First-principles data

| formula | symmetry | functional | remark | bulk modulus divided by modulus of rigidity | longitudinal acoustic velocity [km/s] | transverse acoustic velocity [km/s] | Debye sound velocity v_D [km/s] | θ_D [K] | minimum lattice thermal conductivity [W m-1 K-1] |
|---|---|---|---|---|---|---|---|---|---|
| AgZnAsS3 | Cc | r2SCAN | - | 2.08 | 4.13 | 2.23 | 2.49 | 269 | 0.63 |
| Sc4Te5Se | C2/m | r2SCAN+rVV10 | - | 1.65 | 3.82 | 2.21 | 2.46 | 239 | 0.49 |
| Ca2 Mg4 Zn3 | C2/m, No. 12 | r2SCAN | metallic, and in good metals electrons carry most of the heat | 1.76 | 4.69 | 2.67 | 2.97 | 310 | 0.69 |
| Ag2 Ca1 F6 | P-1, No. 2 | r2SCAN+rVV10 | - | 2.68 | 4.57 | 2.28 | 2.56 | 320 | 0.90 |